Tl2BiP2S7 (C2/c)
functional: PBE+D3
remark: D3 may have made this false
unit cell volume (96 atoms): 2442 Å³